Calculated properties

r2SCAN run on Ca2WO5 (C2) finished: P_sp = 33.4 μC/cm2, upper bound on the polarization switching barrier = 29.2 meV/atom, upper bound on the polar well depth = 29.2 meV/atom, upper limit on the intrinsic ferroelectric switching field E_sw = 15.0 MV/cm, energy difference ΔE (non-polar reference minus polar structure) = 29.2 meV/atom
r2SCAN run on NbSnO4 (#8) finished: P_sp = 73.3 μC/cm2, upper bound on the polarization switching barrier = 209 meV/atom, upper bound on the polar well depth = 108 meV/atom, upper limit on the intrinsic ferroelectric switching field E_sw = 200 MV/cm, energy difference ΔE (non-polar reference minus polar structure) = 177 meV/atom
r2SCAN run on BeZnS2 (#33) finished: P_sp = 70.8 μC/cm2, upper bound on the polarization switching barrier = 202 meV/atom, upper bound on the polar well depth = 202 meV/atom, upper limit on the intrinsic ferroelectric switching field E_sw = 41.1 MV/cm, energy difference ΔE (non-polar reference minus polar structure) = 202 meV/atom
r2SCAN run on layered perovskite calcium pyroniobate (#4) finished: P_sp = 20.7 μC/cm2, upper bound on the polarization switching barrier = 12.7 meV/atom, upper bound on the polar well depth = 12.7 meV/atom, upper limit on the intrinsic ferroelectric switching field E_sw = 19.2 MV/cm, energy difference ΔE (non-polar reference minus polar structure) = 12.7 meV/atom